Simulation summary

Q: What does the study of adsorption in HSE06 (starting from r²SCAN's structures) give for the (0001) hexagonal hafnium aluminum carbide Hf3Al3C5 surface in P63/mmc?
A: The DFT-HSE06 adsorption energy of atomic hydrogen is -1.07 eV.

Q: What does the study of adsorption in HSE06 (starting from r²SCAN's structures) give for the (111) cubic zirconium nickel nitride Zr4Ni2N surface in Fd-3m (remark: on one of two sides that nearly tie)?
A: The DFT-HSE06 adsorption energy of atomic hydrogen is -0.947 eV.

Task: estimate the the study of adsorption in HSE06 (starting from r²SCAN's structures) result for the (001) tetragonal hafnium zirconium nitride HfZr4N4 surface in I4/m.
Answer: DFT-HSE06 adsorption energy of atomic hydrogen -0.648 eV